## Bi3InTe6 [C2/m, #12]
r2SCAN+rVV10 results
total magnetization per formula unit: 0.00 μB

## Fe5CoPtNi5 [Cm, #8]
BEEF-vdW results
remark: another spin order may be lower
magnetic moment: 18.39 μB per formula unit

## Fe4Si7 [P-4c2, #116]
r2SCAN results
magnetic moment per formula unit: 4.00 μB

## ScNi3B [Pm-3m, #221]
r2SCAN results
net magnetic moment: 0.00 μB/formula unit